Computed values

Task: estimate the DFT (LDA) result for zinc blende TaC (110) (5.0 Å film).
Answer: average distance from each atom to its closest neighbor 2.020 Å, slab thickness d between the centres of the outermost atoms 3.559 Å and minimum interatomic distance 2.001 Å

Q: What does optB86b-vdW give for TeSe5 in C2?
A: The mean atomic volume is 26.5 Å³/atom.

Q: What does WC give for TaRuRhAl in P4mm, no. 99?
A: The mean atomic volume is 14.5 Å³/atom.

Task: estimate the DFT-PBEsol result for Ti2GaC MAX phase in P63/mmc.
Answer: average DOS within approximately ±0.2 eV of the Fermi level 0.330 states/eV per atom